{"formula": "ZrNbTiN3", "sg": "P6322", "xc": "DFT-LDA", "volume of the conventional unit cell (12 atoms) [Å³]": 129.1}
{"formula": "intermetallic ScHfZrZn₃", "sg": "I4/mmm", "xc": "DFT (PBEsol)", "volume of the conventional unit cell (24 atoms) [Å³]": 423.7, "volume per atom [Å³]": 17.65}
{"formula": "antifluorite Rb₂Se", "sg": "Fm3̄m", "xc": "PET-OMat-S (machine-learned potential)", "volume of the conventional unit cell (12 atoms) [Å³]": 536.6}
{"formula": "intermetallic Fe₅Ga", "sg": "P3̄m1", "xc": "BEEF-vdW", "volume of the conventional unit cell (6 atoms) [Å³]": 72.54}
{"formula": "Cd₂Sn₄Se₅Te", "sg": "P3m1", "xc": "DFT-LDA", "volume of the conventional unit cell [Å³]": 302.7, "number of atoms in the cell": 12}
{"formula": "L1₁-ordered PtCu", "xc": "DFT (PBE)", "volume of the conventional unit cell (hexagonal axes) [Å³]": 84.27, "number of atoms in the cell": 6}
{"formula": "intermetallic Ti₅Ni₃", "sg": "P6₃/mcm", "xc": "r2SCAN meta-GGA", "volume of the conventional unit cell [Å³]": 229.9, "number of atoms in the cell": 16}
{"formula": "WSiGe", "sg": "Pmmn", "xc": "DFT (PBE)", "volume of the conventional unit cell [Å³]": 174.6, "number of formula units Z": 4}
{"formula": "Ni₃V₂O₈ (nickel vanadium oxide)", "sg": "R3̄m", "xc": "r2SCAN+rVV10", "volume of the conventional unit cell (hexagonal axes, Z = 3) [Å³]": 405.6}
{"formula": "cubic perovskite CsMgCl₃", "sg": "Pm3̄m", "xc": "r2SCAN+rVV10", "volume of the conventional unit cell (Z = 1) [Å³]": 128.2, "volume per atom [Å³]": 25.63}
{"formula": "SnGe₃Se₄", "sg": "Pm3̄m", "xc": "DFT-LDA", "volume of the conventional unit cell (8 atoms) [Å³]": 177.0}
{"formula": "intermetallic Os₂HfIn", "sg": "Fm3̄m", "xc": "r2SCAN meta-GGA", "volume of the conventional unit cell [Å³]": 269.4, "number of formula units Z": 4}
{"formula": "intermetallic Fe₂Mn₂Al", "sg": "R3̄m", "xc": "r2SCAN+rVV10", "volume of the conventional unit cell (hexagonal axes) [Å³]": 194.3, "number of atoms in the cell": 15, "volume per atom [Å³]": 12.95}
{"formula": "Hg₂GeTe₄", "sg": "I4̄", "xc": "r2SCAN+rVV10", "volume of the conventional unit cell [Å³]": 455.8, "number of atoms in the cell": 14}
{"formula": "BaNiSi (barium nickel silicide)", "sg": "P4/nmm", "xc": "BEEF-vdW", "volume of the conventional unit cell (Z = 2) [Å³]": 164.2}
{"formula": "Ti₁₅VO₂₄ (titanium vanadium oxide)", "sg": "P1", "xc": "r2SCAN+U", "volume of the conventional unit cell [Å³]": 430.8, "number of formula units Z": 1, "volume per atom [Å³]": 10.77}
{"formula": "CsGaSb₄Si₂S₁₂", "sg": "P4̄2c", "xc": "r2SCAN meta-GGA", "volume of the conventional unit cell (Z = 2) [Å³]": 1061, "volume per atom [Å³]": 26.52}
{"formula": "SrCoO₂ (strontium cobalt oxide)", "sg": "Cmcm", "xc": "r2SCAN+U", "volume of the conventional unit cell [Å³]": 220.0, "number of atoms in the cell": 16}
{"formula": "Mg₄Zn₄Se₇Te", "sg": "P3m1", "xc": "DFT (PBEsol)", "volume of the conventional unit cell (16 atoms) [Å³]": 399.4}
{"formula": "In₂Ga₂AlAs₃P₂", "sg": "Cm", "xc": "r2SCAN+D3(BJ)", "volume of the conventional unit cell (20 atoms) [Å³]": 470.4}
{"formula": "Sc6CoNi3Zn2", "sg": "I4mm", "xc": "MACE-MPA-0 (machine-learned potential)", "volume of the conventional unit cell (24 atoms) [Å³]": 401.6, "volume per atom [Å³]": 16.73}
{"formula": "SiSeS", "sg": "Ima2", "xc": "PBE+D3(BJ)", "volume of the conventional unit cell [Å³]": 304.5, "number of formula units Z": 4}
{"formula": "Pr₃Si₂S₈Br", "sg": "C2/c", "xc": "r2SCAN meta-GGA", "volume of the conventional unit cell (Z = 4) [Å³]": 1343}
{"formula": "IrCo₂NiSi₄ (iridium cobalt nickel silicide)", "sg": "Pmmm", "xc": "DFT (PBEsol)", "volume of the conventional unit cell (8 atoms) [Å³]": 90.56, "volume per atom [Å³]": 11.32}